Calculated properties

Q: What does DFT (r2SCAN) give for RhPt [#166]?
A: The unit cell volume (hexagonal axes, Z = 3) is 87.13 Å³.

Q: What does CHGNet 0.3.0 (machine-learned potential) give for InGaAs2 [#31]?
A: The unit cell volume (8 atoms) is 213.6 Å³.

Q: What does PET-OMat-S+D3(BJ) (machine-learned potential) give for HfSnS2Se2 [P-3m1]?
A: The unit cell volume is 283.5 Å³, the number of formula units Z is 2 and the volume per atom is 23.63 Å³.

Q: What does r²SCAN+rVV10 give for FrBi5S8 [#12]?
A: The cell volume is 806.4 Å³ and the number of atoms in the cell is 28.